DFT results

Calculations on the (105) facet of tetragonal TaMo₄ (I4/mmm, #139) with learned potential, on a structure that it relaxed and DFT didn't yield an adsorption energy of H by a learned potential, on a structure that it relaxed and DFT didn't of -0.93 eV, an adsorption energy of C by a learned potential, on a structure that it relaxed and DFT didn't of 1.15 eV and an adsorption energy of CH3 by a learned potential, on a structure that it relaxed and DFT didn't of -0.29 eV.